First-principles data

| formula | space group | functional | result |
|---|---|---|---|
| MgGa$_{2}$S$_{4}$ | I-4 | r²SCAN | Fröhlich coupling constant α for electrons 0.766; electron polaron binding energy E$_{p}$ 33 meV; electron polaron effective mass 0.34 m0; Fröhlich electron-phonon coupling parameter for holes 1.70; hole-polaron binding energy E$_{b}$ 75 meV; mean longitudinal optical phonon energy 43 meV |
| LaCuS$_{2}$ | P2$_{1}$/c | r²SCAN | Fröhlich coupling constant α for electrons 1.14; electron polaron binding energy E$_{p}$ 36 meV; electron polaron effective mass 0.75 m0; Fröhlich electron-phonon coupling parameter for holes 1.20; hole-polaron binding energy E$_{b}$ 38 meV; hole effective mass including the polaron correction 0.77 m0 |
| ScTaO$_{4}$ | Pnc2 | r²SCAN | Fröhlich coupling constant α for electrons 2.90; electron polaron binding energy E$_{p}$ 255 meV; electron polaron effective mass 3.2 m0; Fröhlich electron-phonon coupling parameter for holes 4.77; hole-polaron binding energy E$_{b}$ 432 meV; mean longitudinal optical phonon energy 84 meV |
| BiTaO4 | Pnna | r²SCAN | Fröhlich coupling constant α for electrons 2.56; electron polaron binding energy E$_{p}$ 171 meV; Fröhlich electron-phonon coupling parameter for holes 4.42; hole-polaron binding energy E$_{b}$ 302 meV |